Calculated properties

compound; space group; method; result
CaInAl; P63mc; r2SCAN meta-GGA; unit-cell volume (Z = 2) 147.8 Å³
KWB3O8; P1; r2SCAN meta-GGA; unit-cell volume (13 atoms) 188.9 Å³
Sc3SbTe2; Immm; r2SCAN+rVV10; "unit-cell volume 303.1 Å³; number of formula units Z 2"
AuTaO3; R-3c; DFT (PBEsol); "unit-cell volume (hexagonal axes) 360.6 Å³; number of formula units Z 6"
B2 YAg; -; r2SCAN+D3; unit-cell volume (Z = 1) 46.68 Å³
Ga2Te3; C2/m; rVV10; "unit-cell volume (20 atoms) 646.7 Å³; volume per atom 32.33 Å³"
Sr2CuRuO6; Cm; r2SCAN meta-GGA; "unit-cell volume 238.0 Å³; number of formula units Z 2"
Cu3AsSe4; I-42m; PET-OMat-S (machine-learned potential); unit-cell volume (Z = 2) 353.5 Å³